Simulation summary

r²SCAN predicts that Sn<sub>2</sub>CoY<sub>2</sub> (C2/m, #12) has a principal EFG component V<sub>zz</sub> at the Co site of 0.98 ×10²¹ V/m², an EFG asymmetry parameter η at the Co site of 0.75, a magnitude of e²qQ/h at the Co site of 9.91 MHz and a highest pure quadrupole resonance frequency of cobalt of 2.00 MHz.

r²SCAN gives ReRb<sub>2</sub>O<sub>2</sub>F<sub>4</sub> (Cmc2<sub>1</sub>, #36) a principal EFG component V<sub>zz</sub> at the Re site of 16.6 ×10²¹ V/m², an EFG asymmetry parameter η at the Re site of 0.82, a magnitude of e²qQ/h at the Re site of 777 MHz, a highest pure quadrupole resonance frequency of rhenium of 212 MHz, a principal EFG component V<sub>zz</sub> at the O site of -1.76 ×10²¹ V/m² and an EFG asymmetry parameter η at the O site of 0.76.

r²SCAN predicts that CaMg2Au4 (I4/mmm) has a principal EFG component V<sub>zz</sub> at the Ca site of 1.41 ×10²¹ V/m², an EFG asymmetry parameter η at the Ca site of 0.00, a magnitude of e²qQ/h at the Ca site of 1.39 MHz, a highest pure quadrupole resonance frequency of calcium of 0.298 MHz, a principal EFG component V<sub>zz</sub> at the Mg site of -0.29 ×10²¹ V/m² and an EFG asymmetry parameter η at the Mg site of 0.00.

r2SCAN+rVV10 predicts that Cs2MgZnSb2 (Ibam) has a principal EFG component V<sub>zz</sub> at the Sb site of -7.01 ×10²¹ V/m², an EFG asymmetry parameter η at the Sb site of 0.29, a magnitude of e²qQ/h at the Sb site of 92.0 MHz and a highest pure quadrupole resonance frequency of antimony of 27.2 MHz.

r²SCAN gives TiCrPtO<sub>6</sub> (P4<sub>2</sub>nm, #102) a principal EFG component V<sub>zz</sub> at the Cr site of -6.79 ×10²¹ V/m², an EFG asymmetry parameter η at the Cr site of 0.41, a magnitude of e²qQ/h at the Cr site of 24.6 MHz, a highest pure quadrupole resonance frequency of chromium of 12.6 MHz, a principal EFG component V<sub>zz</sub> at the Ti site of 2.02 ×10²¹ V/m² and an EFG asymmetry parameter η at the Ti site of 0.22.

r²SCAN gives AlMnY<sub>3</sub>S<sub>7</sub> (P6<sub>3</sub>, #173) a principal EFG component V<sub>zz</sub> at the Y site of -5.52 ×10²¹ V/m², an EFG asymmetry parameter η at the Y site of 0.10, a principal EFG component V<sub>zz</sub> at the Mn site of -0.141 ×10²¹ V/m², an EFG asymmetry parameter η at the Mn site of 0.00, a magnitude of e²qQ/h at the Mn site of 1.13 MHz and a highest pure quadrupole resonance frequency of manganese of 0.338 MHz.

r²SCAN gives DyZnIn (P63/mmc) a principal EFG component V<sub>zz</sub> at the Zn site of 5.45 ×10²¹ V/m², an EFG asymmetry parameter η at the Zn site of 0.00, a magnitude of e²qQ/h at the Zn site of 16.1 MHz, a highest pure quadrupole resonance frequency of zinc of 4.82 MHz, a principal EFG component V<sub>zz</sub> at the In site of 8.07 ×10²¹ V/m² and an EFG asymmetry parameter η at the In site of 0.00.

r2SCAN+rVV10 gives ordered K<sub>0.4</sub>Na<sub>0.6</sub>At (C2/m, #12) a principal EFG component V<sub>zz</sub> at the K site of -0.13 ×10²¹ V/m², an EFG asymmetry parameter η at the K site of 0.33, a magnitude of e²qQ/h at the K site of 0.190 MHz and a highest pure quadrupole resonance frequency of potassium of 0.097 MHz.

r²SCAN predicts that Sc3Ru2Ge3 (Cmcm) has a principal EFG component V<sub>zz</sub> at the Ru site of -5.04 ×10²¹ V/m², an EFG asymmetry parameter η at the Ru site of 0.67, a magnitude of e²qQ/h at the Ru site of 56.0 MHz and a highest pure quadrupole resonance frequency of ruthenium of 15.6 MHz.

r2SCAN+U predicts that CrInScF<sub>6</sub> (C2, #5) has a principal EFG component V<sub>zz</sub> at the Sc site of 1.76 ×10²¹ V/m², an EFG asymmetry parameter η at the Sc site of 0.56, a magnitude of e²qQ/h at the Sc site of 9.35 MHz, a highest pure quadrupole resonance frequency of scandium of 1.94 MHz, a principal EFG component V<sub>zz</sub> at the In site of 3.44 ×10²¹ V/m² and an EFG asymmetry parameter η at the In site of 0.16.

r2SCAN+rVV10 predicts that InCdNaBr<sub>4</sub> (P2<sub>1</sub>/m, #11) has a principal EFG component V<sub>zz</sub> at the In site of -3.11 ×10²¹ V/m², an EFG asymmetry parameter η at the In site of 0.85, a magnitude of e²qQ/h at the In site of 58.1 MHz and a highest pure quadrupole resonance frequency of indium of 9.10 MHz.

r²SCAN predicts that InIrSr<sub>2</sub> (Amm2, #38) has a principal EFG component V<sub>zz</sub> at the In site of 15.9 ×10²¹ V/m², an EFG asymmetry parameter η at the In site of 0.24, a magnitude of e²qQ/h at the In site of 297 MHz and a highest pure quadrupole resonance frequency of indium of 49.2 MHz.

r²SCAN predicts that Ga<sub>3</sub>RuMg<sub>2</sub> (Cmcm, #63) has a principal EFG component V<sub>zz</sub> at the Mg site of 0.21 ×10²¹ V/m², an EFG asymmetry parameter η at the Mg site of 0.53, a magnitude of e²qQ/h at the Mg site of 1.03 MHz and a highest pure quadrupole resonance frequency of magnesium of 0.295 MHz.

r2SCAN+rVV10 gives Am<sub>2</sub>CuCsS<sub>4</sub> (Cmcm, #63) a principal EFG component V<sub>zz</sub> at the Cs site of 5.32 ×10²¹ V/m², an EFG asymmetry parameter η at the Cs site of 0.78, a magnitude of e²qQ/h at the Cs site of 0.442 MHz, a highest pure quadrupole resonance frequency of cesium of 0.088 MHz, a principal EFG component V<sub>zz</sub> at the Cu site of -2.22 ×10²¹ V/m² and an EFG asymmetry parameter η at the Cu site of 0.58.

r²SCAN gives BaGe<sub>2</sub>P<sub>2</sub> (P4<sub>2</sub>mc, #105) a principal EFG component V<sub>zz</sub> at the P site of -8.41 ×10²¹ V/m² and an EFG asymmetry parameter η at the P site of 0.63.

r²SCAN predicts that InGdF<sub>6</sub> (Fm-3m, #225) has a principal EFG component V<sub>zz</sub> at the Gd site of 0.00 ×10²¹ V/m², a principal EFG component V<sub>zz</sub> at the In site of 0.00 ×10²¹ V/m², a principal EFG component V<sub>zz</sub> at the F site of 8.84 ×10²¹ V/m² and an EFG asymmetry parameter η at the F site of 0.00.

r²SCAN gives IrRuV<sub>6</sub> (Amm2, #38) a principal EFG component V<sub>zz</sub> at the Ru site of -4.40 ×10²¹ V/m², an EFG asymmetry parameter η at the Ru site of 0.11, a magnitude of e²qQ/h at the Ru site of 49.0 MHz and a highest pure quadrupole resonance frequency of ruthenium of 14.6 MHz.

r²SCAN predicts that Ag<sub>6</sub>AsF<sub>12</sub> (R-3, #148) has a principal EFG component V<sub>zz</sub> at the Ag site of -6.10 ×10²¹ V/m², an EFG asymmetry parameter η at the Ag site of 0.66, a principal EFG component V<sub>zz</sub> at the As site of 0.11 ×10²¹ V/m², an EFG asymmetry parameter η at the As site of 0.00, a magnitude of e²qQ/h at the As site of 0.801 MHz and a highest pure quadrupole resonance frequency of arsenic of 0.400 MHz.

r²SCAN predicts that wolframite-type WZnO<sub>4</sub> has a principal EFG component V<sub>zz</sub> at the Zn site of 1.88 ×10²¹ V/m², an EFG asymmetry parameter η at the Zn site of 0.13, a magnitude of e²qQ/h at the Zn site of 5.56 MHz, a highest pure quadrupole resonance frequency of zinc of 1.66 MHz, a principal EFG component V<sub>zz</sub> at the W site of 20.1 ×10²¹ V/m² and an EFG asymmetry parameter η at the W site of 0.53.

r²SCAN gives Pt<sub>2</sub>IrMg<sub>3</sub>La<sub>3</sub> (P-62m, #189) a principal EFG component V<sub>zz</sub> at the La site of -3.29 ×10²¹ V/m², an EFG asymmetry parameter η at the La site of 0.40, a magnitude of e²qQ/h at the La site of 16.4 MHz, a highest pure quadrupole resonance frequency of lanthanum of 3.45 MHz, a principal EFG component V<sub>zz</sub> at the Mg site of 0.99 ×10²¹ V/m² and an EFG asymmetry parameter η at the Mg site of 0.30.

r²SCAN gives Au<sub>3</sub>Sr (Pnma, #62) a principal EFG component V<sub>zz</sub> at the Sr site of 3.66 ×10²¹ V/m², an EFG asymmetry parameter η at the Sr site of 0.75, a magnitude of e²qQ/h at the Sr site of 27.0 MHz and a highest pure quadrupole resonance frequency of strontium of 4.28 MHz.

r²SCAN gives Sn<sub>2</sub>Rh<sub>7</sub>La<sub>3</sub> (R-3m, #166) a principal EFG component V<sub>zz</sub> at the Sn site of -15.6 ×10²¹ V/m² and an EFG asymmetry parameter η at the Sn site of 0.00.

r2SCAN+U+rVV10 gives MnAg<sub>3</sub>Br<sub>7</sub> (Cm, #8) a principal EFG component V<sub>zz</sub> at the Mn site of 0.31 ×10²¹ V/m², an EFG asymmetry parameter η at the Mn site of 0.20, a magnitude of e²qQ/h at the Mn site of 2.44 MHz and a highest pure quadrupole resonance frequency of manganese of 0.728 MHz.

r²SCAN gives RhFeAs (P2<sub>1</sub>/m, #11) a principal EFG component V<sub>zz</sub> at the Fe site of -3.43 ×10²¹ V/m², an EFG asymmetry parameter η at the Fe site of 0.82, a principal EFG component V<sub>zz</sub> at the Rh site of -2.20 ×10²¹ V/m², an EFG asymmetry parameter η at the Rh site of 0.42, a principal EFG component V<sub>zz</sub> at the As site of -5.88 ×10²¹ V/m² and an EFG asymmetry parameter η at the As site of 0.28.

r²SCAN predicts that In<sub>3</sub>AgY<sub>8</sub> (P6<sub>3</sub>mc, #186) has a principal EFG component V<sub>zz</sub> at the Ag site of 5.13 ×10²¹ V/m², an EFG asymmetry parameter η at the Ag site of 0.01, a principal EFG component V<sub>zz</sub> at the In site of -3.77 ×10²¹ V/m², an EFG asymmetry parameter η at the In site of 0.95, a magnitude of e²qQ/h at the In site of 70.4 MHz and a highest pure quadrupole resonance frequency of indium of 10.8 MHz.

r2SCAN+rVV10 predicts that Ac<sub>3</sub>NdK<sub>4</sub>S<sub>8</sub> (R-3m, #166) has a principal EFG component V<sub>zz</sub> at the Ac site of 14.3 ×10²¹ V/m² and an EFG asymmetry parameter η at the Ac site of 0.25.

r²SCAN gives AgPd<sub>3</sub>Mg<sub>2</sub> (Cmmm, #65) a principal EFG component V<sub>zz</sub> at the Mg site of -0.54 ×10²¹ V/m², an EFG asymmetry parameter η at the Mg site of 0.71, a magnitude of e²qQ/h at the Mg site of 2.60 MHz, a highest pure quadrupole resonance frequency of magnesium of 0.721 MHz, a principal EFG component V<sub>zz</sub> at the Ag site of 3.26 ×10²¹ V/m² and an EFG asymmetry parameter η at the Ag site of 0.72.

r²SCAN predicts that Mg4Cu (I4/m) has a principal EFG component V<sub>zz</sub> at the Mg site of 0.58 ×10²¹ V/m², an EFG asymmetry parameter η at the Mg site of 0.05, a magnitude of e²qQ/h at the Mg site of 2.81 MHz, a highest pure quadrupole resonance frequency of magnesium of 0.842 MHz, a principal EFG component V<sub>zz</sub> at the Cu site of -0.67 ×10²¹ V/m² and an EFG asymmetry parameter η at the Cu site of 0.00.

r²SCAN gives Mg<sub>2</sub>Si<sub>2</sub>AsP<sub>3</sub> (C2, #5) a principal EFG component V<sub>zz</sub> at the Mg site of 1.32 ×10²¹ V/m², an EFG asymmetry parameter η at the Mg site of 0.12, a magnitude of e²qQ/h at the Mg site of 6.36 MHz, a highest pure quadrupole resonance frequency of magnesium of 1.90 MHz, a principal EFG component V<sub>zz</sub> at the Si site of 0.40 ×10²¹ V/m² and an EFG asymmetry parameter η at the Si site of 0.22.

r²SCAN predicts that AlGaZrMg (Pmmm, #47) has a principal EFG component V<sub>zz</sub> at the Al site of 2.74 ×10²¹ V/m², an EFG asymmetry parameter η at the Al site of 0.90, a magnitude of e²qQ/h at the Al site of 9.70 MHz and a highest pure quadrupole resonance frequency of aluminum of 2.61 MHz.

r²SCAN gives CuBaO<sub>2</sub> (Cmcm, #63) a principal EFG component V<sub>zz</sub> at the Ba site of -13.5 ×10²¹ V/m², an EFG asymmetry parameter η at the Ba site of 0.53, a magnitude of e²qQ/h at the Ba site of 77.1 MHz, a highest pure quadrupole resonance frequency of barium of 40.3 MHz, a principal EFG component V<sub>zz</sub> at the Cu site of -1.99 ×10²¹ V/m² and an EFG asymmetry parameter η at the Cu site of 0.68.

r²SCAN gives Au<sub>3</sub>PdLa<sub>2</sub>Si<sub>4</sub> (P-4m2, #115) a principal EFG component V<sub>zz</sub> at the La site of 3.08 ×10²¹ V/m², an EFG asymmetry parameter η at the La site of 0.36, a magnitude of e²qQ/h at the La site of 15.3 MHz, a highest pure quadrupole resonance frequency of lanthanum of 3.24 MHz, a principal EFG component V<sub>zz</sub> at the Pd site of -3.51 ×10²¹ V/m² and an EFG asymmetry parameter η at the Pd site of 0.00.